1. VNiSi (Pnma): PBEsol+DMFT Sommerfeld constant 7.935 mJ/(mol K²)
2. PtZn₅Co₃ (Imm2): PBEsol+DMFT Sommerfeld constant 62.199 mJ/(mol K²)
3. LaMnRuP₂ (C2): PBEsol+DMFT Sommerfeld constant 9.270 mJ/(mol K²)
4. HfVTi3S10 (P3m1): PBEsol+DMFT Sommerfeld constant 29.99 mJ/(mol K²)
5. BaCo2Ge2 (I4/mmm): PBEsol+DMFT Sommerfeld constant 5.220 mJ/(mol K²)
6. Fe₄CoAs₄ (I4/m): PBEsol+DMFT Sommerfeld constant 28.584 mJ/(mol K²)
7. Y₂CoIr₂Pd (C2/m): PBEsol+DMFT (remark: not the ground state) Sommerfeld constant 30.612 mJ/(mol K²)
8. HfTiNS (P3̄m1): PBEsol+DMFT Sommerfeld constant 4.124 mJ/(mol K²)
9. LaCoZn (P-6m2), on the lattice of LaIrZn: PBEsol+DMFT Sommerfeld constant 13.599 mJ/(mol K²)
10. LiCo₂Si (Fm3̄m): PBEsol+DMFT Sommerfeld constant 4.788 mJ/(mol K²)
11. MgHfCoGa (F4̄3m): PBEsol+DMFT Sommerfeld constant 11.084 mJ/(mol K²)
12. RhCo (I4₁/amd): PBEsol+DMFT Sommerfeld constant 20.12 mJ/(mol K²)
13. B1 titanium(IV) carbide (TiC): PBEsol+DMFT Sommerfeld constant 0.666 mJ/(mol K²); vs experiment: Sommerfeld coefficient 0.51 mJ/(mol K²) (B1 (NaCl type))
14. Co₆SiSb (P4/mmm): PBEsol+DMFT Sommerfeld constant 62.320 mJ/(mol K²)
15. CrV2MoN4 (P-3m1), -1% biaxial strain in the (0001) plane: PBEsol+DMFT Sommerfeld constant 8.904 mJ/(mol K²)
16. VGe₂ (vanadium digermanide) (I4/mmm): PBEsol+DMFT Sommerfeld constant 3.621 mJ/(mol K²)